{"formula": "beta-Ga2O3", "sg": "C2/m", "case": "Be on Ga's site next to N on O's site", "xc": "r2SCAN meta-GGA", "remark": "Be_Ga–N_O(+6) has rearranged away from the named sites; the host may rearrange around Be_Ga–N_O(+6); Be_Ga–N_O(+6) may not be converged", "metastable (+6/+5) thermodynamic transition level above the valence band edge [eV]": -0.17}